Computed values

1. AuRb (Pm-3m): RPBE unit cell volume 85.12 Å³, number of atoms in the cell 2
2. TaRu (C2/c): r²SCAN unit cell volume (8 atoms) 127.5 Å³, volume per atom 15.94 Å³
3. Tl-2212 (Tl₂Cu₂CaBa₂O₈): SG4 unit cell volume (Z = 2) 435.3 Å³
4. Ga₂STe₂ (Cm): HSE06 unit cell volume 294.1 Å³, number of atoms in the cell 10
5. RhNiP (P4/nmm): r²SCAN+rVV10 unit cell volume (Z = 2) 70.50 Å³, volume per atom 11.75 Å³
6. chalcopyrite MgSiAs2 (I-42d): r²SCAN unit cell volume 373.9 Å³, number of formula units Z 4
7. AlGa₂MgBa (I-4m2): LDA unit cell volume (10 atoms) 226.1 Å³
8. CdGeP₂S₆ (P3): r²SCAN+D4 unit cell volume 221.2 Å³, number of formula units Z 1
9. ReAlSi (Cmcm): r²SCAN unit cell volume 161.4 Å³, number of formula units Z 4
10. HgK₃F₆ (P2₁/c): r²SCAN unit cell volume (20 atoms) 366.2 Å³
11. Nb₂TaZrGe₂ (P4mm): PET-OMat-S (machine-learned potential) unit cell volume 108.4 Å³, number of atoms in the cell 6, volume per atom 18.07 Å³
12. ScGaTe3 (P3m1): r²SCAN+D4 unit cell volume (Z = 1) 155.4 Å³